Computed values

B2 VRu, under biaxial strain of +3% in the (110) plane by r2SCAN => density 9.208 g/cm³, mean distance to the nearest neighbour 2.562 Å, shortest distance from V to its first shell of neighbours 2.562 Å, longest distance from V to its first shell of neighbours 2.664 Å, strain normal to the (110) plane -2.971 %
K3Tm3US8 (#166) by r2SCAN+rVV10 => electron mass (in the ab plane) 6.9 m_e
BiScTe3 (R3m), electrons by r2SCAN with spin–orbit coupling (remark: The undoped crystal's own electrons and holes change the coefficient by 10 μV/K or more up to 10¹⁹ per cm³ at 300 K, up to 10¹⁹ at 600 K and up to 10²⁰ at 900 K, and the second set's often at heavier doping and lower temperature too. Those values, of which some even have their sign reversed, hang on the gap, and on giving electrons and holes the same relaxation time. r2SCAN usually makes a gap too narrow. HSE06 gives these bands a gap of 0.02 eV) => highest power factor over relaxation time (300 K) 2.6 ×10¹⁰ W/(m K² s), highest power factor over relaxation time (600 K) 6.9 ×10¹⁰ W/(m K² s), highest power factor over relaxation time (900 K) 11 ×10¹⁰ W/(m K² s)
TiFeRhAl (#216), 600 K by r2SCAN => cubic forces at classical thermal displacements percent of harmonic 13, four phonon percent of heat carrying phonons scattering 9, tunnelling percent of conductivity 1
NdFeSi (P4/nmm) by r2SCAN => shear modulus 39.0 GPa, Young's modulus 100 GPa, Poisson ratio 0.29, density 6.42 g/cm³, hydrostatic bulk modulus 78.1 GPa, universal anisotropy index 0.77
stillwellite-type LaSiBO5 (#144), Ge at the B position by r2SCAN with HSE06 band edges => transition level above valence band (+1/-1) 3.64 eV, transition level below conduction band (+1/-1) 3.54 eV
SrRuPdSn2 (#129) by r2SCAN => field gradient Vzz (Sr) -1.01 ×10²¹ V/m², field gradient's asymmetry (Sr) 0.00, quadrupole coupling size (Sr) 7.43 MHz, highest NQR line (Sr) 1.24 MHz, field gradient Vzz (Ru) 5.47 ×10²¹ V/m², field gradient's asymmetry (Ru) 0.00
C22H14BrN3 (#9) by r2SCAN+rVV10 => distance to the next valence band 0.00 eV
Mg2Pd8Al (#12) by r2SCAN => plasma frequency 4.30 eV, rms Fermi velocity 6.08 ×10⁵ m/s, resistivity times mean free path 17.5 ×10⁻¹⁶ Ω m², lowest plasma frequency 3.40 eV, highest plasma frequency 4.89 eV, resistivity times mean free path along best axis 14.4 ×10⁻¹⁶ Ω m²
TiFeIrAl (F-43m), (331) surface, no spin by r2SCAN (remark: may be polar) => surface energy 3.14 J/m²
BaPdGe (#198) by r2SCAN => elastic constant (C11) 84.4 GPa, elastic constant (C12) 51.2 GPa, elastic constant (C44) 25.5 GPa
Cu4SnP10 (#160), (01-12)-oriented surface, outermost layer a half-occupied layer of CuP2, subsurface Sn by r2SCAN => work function 4.91 eV
SrFe2(P2O7)2 (#2) by HSE06 => sizes of the largest moments within atomic spheres (Fe) 4.10 μB
V3MoO6 (#146) by r2SCAN => density 5.57 g/cm³, energy above competing phases 35 meV/atom, cohesive energy 6.10 eV/atom
Sr2Zn3GaGe4 (#115) by r2SCAN => states at the Fermi level per eV per atom of its element (Sr 4d) 0.11, states at the Fermi level per eV per atom of its element (Zn 3d) 0.009, states at the Fermi level per eV per atom of its element (Ga 4s) 0.063, states at the Fermi level per eV per atom of its element (Ga 4p) 0.071, states at the Fermi level per eV per atom of its element (Ge 4s) 0.034, states at the Fermi level per eV per atom of its element (Ge 4p) 0.22
InAlSe3 (#36) by r2SCAN and r2SCAN+rVV10 (remark: signs depend on the cell's orientation) => ions' part of the Pockels coefficient (r23) -2.30 pm/V, ions' part of the Pockels coefficient (r33) -0.50 pm/V, ions' part of the Pockels coefficient (r13) -0.64 pm/V, ions' part of the Pockels coefficient (r42) 0.07 pm/V, ions' part of the Pockels coefficient (r51) 0.69 pm/V
HfSn/InGaP2 (001) by r2SCAN => interface energy -0.04 J/m²
Cu2MoSe4 (#121), valence-band holes by HSE06 with spin–orbit coupling => highest power factor over relaxation time (300 K) 10 ×10¹⁰ W/(m K² s), highest power factor over relaxation time (600 K) 31 ×10¹⁰ W/(m K² s), highest power factor over relaxation time (900 K) 51 ×10¹⁰ W/(m K² s)
AcB3O6 (#72) by r2SCAN => nearest neighbours (B–O) 1.34 Å, nearest neighbours (Ac–O) 2.54 Å
BiInS (C2/m) by HSE06 with spin–orbit coupling => hole mass in the heaviest direction 3.6 m_e, hole density of states mass 0.69 m_e, effective density of valence states at 300 K 1.4e+19 per cm³
RaPdCl6 (R-3m) by BEEF-vdW => computed band gap 0.81 eV
CaCu9Al4 (#140) by r2SCAN => interband ε2 (3 eV) 9.2, interband ε2 (5 eV) 5.3
Zr4NiCu (#124), (101)-oriented surface, d_slab = 6.0 Å by HSE06 => work function 3.48 eV
amorphous Ga36Sn24In20Zn20 oxide by r2SCAN+rVV10 (remark: a learned potential made the glass) => density 5.97 g/cm³